DFT results

Within r2SCAN, the (112̄6) face of W₂Ba₃O₉ (space group R3̄c) is found to have a surface energy of 0.6 J/m².
Within r2SCAN+U, Ti₂KF₇ (space group P2/m) is found to have a second-order elastic constant C46 of -0.3 GPa.
Within r2SCAN, LaMgON (space group Pca21) is found to have a bulk elastic modulus of 99 GPa.
Within r2SCAN, the (111) surface of half-Heusler ScNiSb (space group F-43m) (ending in Sc over Ni) is found to have a work function of 3.4 eV.
Within r2SCAN, Rh₂MgB (space group Pmma) is found to have a Bader partial charge averaged over Mg sites of 1.61 e, a Bader partial charge averaged over Rh sites of -0.82 e and a Bader partial charge averaged over B sites of 0.03 e.
Ti₃LiN₄ (space group Cmmm) was studied in r2SCAN, where its resistivity × MFP, worst axis equals 16.2 ×10⁻¹⁶ Ω m².
Within SevenNet-l3i5 (machine-learned potential), SnPbSc₂O₆ (space group R3) (+2% biaxial strain in the (0001) plane) is found to have a frequency of the lowest Γ-point optical mode (negative values denote imaginary frequencies) of 71.45 cm-1.
ordered Zn₀.₇₅Hg₀.₂₅S (space group Pmm2) was studied in PET-OMat-S (machine-learned potential), where its enthalpy of formation equals -0.6 eV per atom.
Within r2SCAN, YNaO₂ (space group R3̄m) (temperature: 300) is found to have a κ_L along c at room temperature (r2SCAN-BTE) of 4.30 W/m·K.
FeLa₂SbO₇ (space group Imma) (at 300 K) was studied in r2SCAN+U, where its 50% thermal conductivity accumulation frequency equals 63 cm-1 and its 90% thermal conductivity accumulation frequency equals 246 cm-1.
Within r2SCAN+rVV10, Rb₂Se₃ (space group Cmc2₁) (at 300 K) is found to have a frequency at which the normalised accumulated lattice thermal conductivity for 100 nm crystallites reaches 50% of 31 cm-1 and a frequency at which the normalised accumulated lattice thermal conductivity for 100 nm crystallites reaches 90% of 69 cm-1.
Within r2SCAN, La12Ni6Te (space group Im-3) is found to have a lanthanum 5d density of states at the Fermi energy per eV per lanthanum atom of 1.35, a lanthanum 4f density of states at the Fermi energy per eV per lanthanum atom of 0.13, a nickel 3d density of states at the Fermi energy per eV per nickel atom of 0.29, a tellurium 5s density of states at the Fermi energy per eV per tellurium atom of 0.077 and a tellurium 5p density of states at the Fermi energy per eV per tellurium atom of 0.26.
Within r2SCAN, Mg₄Sb₂N (space group I4/mmm) is found to have a mean ε2 over 800–2500 nm (interband only, no Drude term) of 16.
Within r2SCAN, AuPd₈Te₂ (space group C2/m) is found to have a palladium 4d density of states at the Fermi energy per eV per palladium atom of 0.38, a gold 5d density of states at the Fermi energy per eV per gold atom of 0.21, a tellurium 5s density of states at the Fermi energy per eV per tellurium atom of 0.052 and a tellurium 5p density of states at the Fermi energy per eV per tellurium atom of 0.53.
Within HISS, the (001) face of Al₃LaO₆ (space group C2/c) (10.9 Å film) is found to have a calculated bandgap of 5.8 eV.
CaB2O2(OH)4 (space group C2/c) was studied in r2SCAN, where its Fröhlich α (electrons) equals 2.93, its polaronic binding energy of a conduction electron equals 204 meV, its electron effective mass including polaronic renormalisation equals 1.0 mₑ and its average LO phonon energy equals 67 meV.